Computed values

Au2In2Sb [P3m1, no. 156]
functional: LDA
remark: doubtful: it includes the strain energy of another functional's geometry
formation enthalpy: 0.05 eV atom⁻¹

V6Co5Ir [Immm]
functional: r²SCAN
net magnetic moment μ: 0.96 Bohr magnetons per atom

Fr2SnCl4 [I4/mmm]
functional: r2SCAN+rVV10 shifted to the HSE06 gap
calculated excess of the optical onset over the energy gap: 0.00 eV
E_onset (direct absorption, α = 10/μm): 2.22 eV
direct absorption coefficient at 589 nm: 6.9 per μm
photovoltaic efficiency limit of a 0.5 μm film from direct optical transitions: 22.0 %

P-62m CaP(10-10) on Cmcm Ta3N5(001)
functional: r2SCAN+rVV10 with HSE06 band edges
valence band discontinuity ΔEv (positive if higher in CaP): 2.15 eV
conduction band discontinuity ΔEc (positive if higher in CaP): 0.945 eV

Ta5W5Mo2 [C2/m, no. 12]
functional: r²SCAN
g(EF): 0.51 per eV per atom

CaSn0.25Ru0.75O3 [Pnma, no. 62], random solid solution
functional: r²SCAN
mean Sn–O NN distance: 2.05 Å
mean Ru–O NN distance: 2.00 Å

TiMnIrPd [P4_2/mmc, no. 131]
functional: PBEsol
remark: without LO-TO splitting
maximum zone-center phonon frequency (no LO-TO splitting): 295 cm-1

Ga4N3P [Cm, no. 8]
functional: LDA
atomic volume: 13.4 Å³/atom

Mo6AlGe [Pm-3, no. 200]
functional: r²SCAN
distance between nearest molybdenum atoms: 2.47 Å
shortest Mo–Al distance: 2.76 Å
shortest Mo–Ge distance: 2.76 Å

Tl2HgCl4 [Pbam, no. 55]
functional: HSE06
calculated bandgap energy: 3.36 eV

Cs3RuCl6 [C2/m]
functional: r2SCAN+rVV10
effective density of states at the valence band edge at 300 K: 6.3e+20 cm⁻³
VB1–VB2 splitting in the spin channel of the VBM: 0.00 eV
splitting between the highest spin-up and highest spin-down valence states: 0.36 eV

KVTeO5 [P2_1/c, no. 14]
functional: r2SCAN shifted to the HSE06 gap
E_onset (direct absorption, α = 1/μm): 4.54 eV
calculated excess of the optical onset over the energy gap: 0.00 eV
E_onset (direct absorption, α = 10/μm): 4.64 eV
direct absorption coefficient at 589 nm: 0.00 per μm
photovoltaic efficiency limit of a 0.5 μm film from direct optical transitions: 0.0 %